DFT results

compound & symmetry & system & functional & remark & result \\
\hline
nickel zinc boride (Ni₂₁Zn₂B₂₀) & No. 139 & neutral vacant zinc site (Va(Zn)), Zn-rich & r2SCAN & - & unrelaxed formation energy 1.19 eV; change of net moment 0.0 μB \\
yttrium molybdenum oxide (Y₂Mo₄O₁₅) & No. 14 & neutral vacant oxygen site (Va(O)), site 4e at 0.05 0.03 0.29, O-rich & r2SCAN & - & unrelaxed formation energy 5.29 eV; change of net moment 0.0 μB \\
Hf-Zr compound HfZr₅ & No. 191 & neutral vacant hafnium site (Va(Hf)), Hf-rich & r2SCAN & - & unrelaxed formation energy 3.41 eV \\
LiNb10O18 & P21/c & neutral Li vacancy, Li-rich & r2SCAN & Another defect let the crystal relax to a form that is 18 meV per atom lower, so the crystal is unstable at 0 K, and these numbers are for the undistorted form & unrelaxed formation energy 1.25 eV; change of net moment 0.0 μB \\
tantalum molybdenum boride (TaMo₂B₂) & No. 127 & neutral vacant boron site (Va(B)), B-rich & r2SCAN & - & unrelaxed formation energy 1.40 eV; change of net moment 0.0 μB \\
gamma-indium(III) selenide & No. 169 & neutral vacant selenium site (Va(Se)), site 6a at 0.07 0.35 0.15, Se-rich & r2SCAN+rVV10 & - & unrelaxed formation energy 2.86 eV; change of net moment 0.0 μB \\
Mn-Co compound Mn₇Co & No. 229 & neutral vacant manganese site (Va(Mn)), site 6b at 0 0.5 0.5, Mn-rich & r2SCAN & - & unrelaxed formation energy 1.59 eV; change of net moment 3.3 μB \\
Ge₆La₃N₁₁ & No. 100 & neutral vacant nitrogen site (Va(N)), site 2b at 0.5 0 0.11, N-rich & r2SCAN & - & unrelaxed formation energy 1.84 eV; change of net moment 1 μB \\
barium niobium oxide (BaNb₇O₉) & No. 123 & neutral vacant niobium site (Va(Nb)), site 1d at 0.5 0.5 0.5, Nb-rich & r2SCAN & - & unrelaxed formation energy 2.36 eV; change of net moment 0.0 μB \\
CaCu3Ru4O12 & Im-3 & neutral Ca vacancy, Ca-rich & r2SCAN & - & unrelaxed formation energy 6.62 eV; change of net moment 2 μB \\
barium aluminate & No. 182 & neutral vacant barium site (Va(Ba)), Ba-rich & r2SCAN & - & unrelaxed formation energy 11.24 eV; change of net moment 2 μB \\